Crystal	Symmetry	Theory	Result
ilmenite-type GeMgO3	-	r2SCAN	volume of the conventional unit cell (hexagonal axes, 30 atoms) 290.8 Å³
N2OZr2	I4/mmm	OFR2	volume of the conventional unit cell (10 atoms) 176.6 Å³
Br2Cl2O3S2	P1	r2SCAN+D4	volume of the conventional unit cell (9 atoms) 224.3 Å³
Cl2NbSe2	P-1	HSE06+D3	volume of the conventional unit cell 224.5 Å³; number of atoms in the cell 10
Tl2Ga2Se3S	Fmm2	PBEsol	volume of the conventional unit cell 791.4 Å³; number of atoms in the cell 32; volume per atom 24.73 Å³
CuPdRh6	C2/m	PBEsol	volume of the conventional unit cell 643.6 Å³; number of atoms in the cell 48
bcc In	-	PBEsol	volume of the conventional unit cell (2 atoms) 51.68 Å³; volume per atom 25.84 Å³
Li2Mg	Cmcm	r2SCAN	volume of the conventional unit cell 248.3 Å³; number of formula units Z 4
Ca3La4Si4S5	R-3m	r2SCAN	volume of the conventional unit cell (hexagonal axes, 48 atoms) 1120 Å³
BeLiSb	P6_3mc	PBEsol	volume of the conventional unit cell 98.74 Å³; number of formula units Z 2; volume per atom 16.46 Å³
CaHfP4Y2	P2/m	r2SCAN	volume of the conventional unit cell 174.0 Å³; number of atoms in the cell 8
LuSi	Cmcm	revPBE	volume of the conventional unit cell 163.3 Å³; number of formula units Z 4; volume per atom 20.41 Å³
BiHf2KO6	C2/m	r2SCAN+D3(BJ)	volume of the conventional unit cell 358.6 Å³; number of formula units Z 2; volume per atom 17.93 Å³
InMo3Se3	P6_3/m	r2SCAN	volume of the conventional unit cell (14 atoms) 318.8 Å³; volume per atom 22.77 Å³
InGaSb2	P3m1	LDA	volume of the conventional unit cell 123.0 Å³; number of atoms in the cell 4
F3Lu	P-3m1	PBE	volume of the conventional unit cell 55.23 Å³; number of atoms in the cell 4